| Compound | Symmetry | System | Theory | Remark | Result |
|---|---|---|---|---|---|
| Hf2TiS6 | C2/m | interstitial Hf | DD-RSH-CAM | further charges may be stable | (+/0) defect level above the top of the valence band 1.52 eV; (+/0) defect level below the bottom of the conduction band 0.00 eV |
| glassy O-La-Si (18.2 at.% La and 18.2 at.% Si, balance O) | - | niobium dopant on a lanthanum site, avg. over sites | HSE06 hybrid DFT | this method failed its lab check; a learned potential made the glass | (2+/+) defect level above the top of the valence band 3.26 eV; (2+/+) defect level below the bottom of the conduction band 2.57 eV; (+/0) defect level above the top of the valence band 4.13 eV; (+/0) defect level below the bottom of the conduction band 1.71 eV; (0/−) defect level above the top of the valence band 4.90 eV; (0/−) defect level below the bottom of the conduction band 0.93 eV |
| kesterite-type Cu2ZnSnS4 | - | zinc on the copper site, on the 2c site with fractional coordinates (0, 0.5, 0.25) | r²SCAN with HSE06 band edges | further charges may be stable | (+/0) defect level above the top of the valence band 1.29 eV; (+/0) defect level below the bottom of the conduction band 0.02 eV |
| K3NaTh2O6 | C2/c | thorium on the sodium site | r²SCAN with HSE06 band edges | - | (0/−) defect level above the top of the valence band 5.22 eV |
| MgBeSn2As4 | I-4 | beryllium vacancy defect | r²SCAN+rVV10 with HSE06 band edges | - | (+/0) defect level above the top of the valence band 0.38 eV; (+/0) defect level below the bottom of the conduction band 0.88 eV; (0/2−) defect level above the top of the valence band 0.48 eV; (0/2−) defect level below the bottom of the conduction band 0.78 eV |
| LaCO | C2/m | oxygen vacancy defect | HSE06 hybrid DFT | - | (2+/+) defect level above the top of the valence band 3.09 eV; (2+/+) defect level below the bottom of the conduction band 1.33 eV; (+/0) defect level above the top of the valence band 3.75 eV; (+/0) defect level below the bottom of the conduction band 0.67 eV |
| glassy O-Al-Hf (25 at.% Al and 12.5 at.% Hf, balance O) | - | carbon dopant on an oxygen site, avg. over sites | HSE06 hybrid DFT | this method failed its lab check; a learned potential made the glass | (2+/+) defect level above the top of the valence band 2.78 eV; (2+/+) defect level below the bottom of the conduction band 2.95 eV; (+/0) defect level above the top of the valence band 3.05 eV; (+/0) defect level below the bottom of the conduction band 2.68 eV; (0/−) defect level above the top of the valence band 3.58 eV; (0/−) defect level below the bottom of the conduction band 2.15 eV |
| Ba2Sn3O8 | C2/m | oxygen self-interstitial | r²SCAN with HSE06 band edges | - | (+/0) defect level above the top of the valence band 1.10 eV; (+/0) defect level below the bottom of the conduction band 2.76 eV; (0/2−) defect level above the top of the valence band 3.29 eV; (0/2−) defect level below the bottom of the conduction band 0.58 eV |
| Ba4Nb2TeO12 | R3m | nitrogen dopant on an oxygen site, Wyck. 9b, frac. coords. 0.17 0.83 0.33 | DD-RSH-CAM | further charges may be stable | (2+/+) defect level above the top of the valence band 2.21 eV; (2+/+) defect level below the bottom of the conduction band 3.45 eV; (+/0) defect level above the top of the valence band 2.25 eV; (+/0) defect level below the bottom of the conduction band 3.41 eV |
| Cd2OSe | I-42d | cobalt dopant on a cadmium site | HSE06 hybrid DFT | - | (+/0) defect level above the top of the valence band 0.20 eV; (+/0) defect level below the bottom of the conduction band 0.64 eV |
| beta-Si3N4 | - | pair made of a hafnium dopant on a silicon site and a germanium dopant on a silicon site | PBE0 | - | (0/2−) defect level above the top of the valence band 4.77 eV |
| monoclinic HfO2 | P21/c | S on O's site next to interstitial N | HSE06 hybrid DFT | S_O–N_i(+1) can rearrange into a lower defect; S_O–N_i(-1) can rearrange into a lower defect; S_O–N_i can rearrange into a lower defect; a level of S_O–N_i may be missing | (+/−) defect level above the top of the valence band 3.08 eV; (+/−) defect level below the bottom of the conduction band 2.61 eV |
| MgHgCd2S4 | I-42m | nickel dopant on a magnesium site | HSE06 hybrid DFT | - | (+/0) defect level above the top of the valence band 0.16 eV; (+/0) defect level below the bottom of the conduction band 2.06 eV |
| WMo3S8 | P-6m2 | sulfur vacancy defect, 2h position, fractional coordinates 1/3, 2/3, 0.44 | HSE06 hybrid DFT | - | (0/−) defect level above the top of the valence band 0.91 eV; (0/−) defect level below the bottom of the conduction band 0.49 eV |
| Li2GeF6 | P42/mnm | interstitial F | r²SCAN with HSE06 band edges | - | (+/0) defect level above the top of the valence band 1.35 eV; (+/0) defect level below the bottom of the conduction band 7.47 eV; (0/−) defect level above the top of the valence band 3.37 eV; (0/−) defect level below the bottom of the conduction band 5.44 eV |
| BaTeO3 | P2_1/m | oxygen self-interstitial | r²SCAN with HSE06 band edges | further charges may be stable | (−/2−) defect level above the top of the valence band 2.50 eV; (−/2−) defect level below the bottom of the conduction band 1.40 eV |
| Sc2O2S | P6_3/mmc | nitrogen dopant on an oxygen site | HSE06 hybrid DFT | further charges may be stable | (0/−) defect level above the top of the valence band 0.31 eV; (0/−) defect level below the bottom of the conduction band 2.88 eV |
| BaCu2O2 | I4_1/amd | interstitial hydrogen | DD-RSH-CAM | - | (+/0) defect level above the top of the valence band 2.03 eV; (+/0) defect level below the bottom of the conduction band 1.49 eV; (0/−) defect level above the top of the valence band 2.73 eV; (0/−) defect level below the bottom of the conduction band 0.78 eV |
| rutile SnO2 | P42/mnm | Mo on Sn's site | HSE06 hybrid DFT | further charges may be stable | (2+/+) defect level above the top of the valence band 1.14 eV; (2+/+) defect level below the bottom of the conduction band 1.70 eV |
| Sm2O2(CN2) | P-3m1 | Cl on O's site | HSE06 hybrid DFT | further charges may be stable; 4f levels left out | (+/0) defect level above the top of the valence band 4.32 eV; (+/0) defect level below the bottom of the conduction band 0.73 eV; (0/−) defect level above the top of the valence band 4.58 eV; (0/−) defect level below the bottom of the conduction band 0.47 eV |
| BaNbSbO6 | P-31c | niobium vacancy defect | r²SCAN with HSE06 band edges | - | (3−/5−) defect level above the top of the valence band 3.99 eV; (3−/5−) defect level below the bottom of the conduction band 0.21 eV |
| MgCdTe2 | P3m1 | cadmium self-interstitial | HSE06 hybrid DFT | further charges may be stable | (2+/+) defect level above the top of the valence band 0.99 eV; (2+/+) defect level below the bottom of the conduction band 1.24 eV; (+/0) defect level above the top of the valence band 1.36 eV; (+/0) defect level below the bottom of the conduction band 0.87 eV |
| CaCdSn2Se4 | P2/m | calcium vacancy defect | HSE06 hybrid DFT | - | (0/−) defect level above the top of the valence band 0.00 eV; (0/−) defect level below the bottom of the conduction band 0.27 eV; (−/2−) defect level above the top of the valence band 0.00 eV; (−/2−) defect level below the bottom of the conduction band 0.27 eV |
| KNa2O(OH) | I4mm | barium dopant on a potassium site | HSE06 hybrid DFT | - | (+/0) defect level above the top of the valence band 3.80 eV; (+/0) defect level below the bottom of the conduction band 0.04 eV |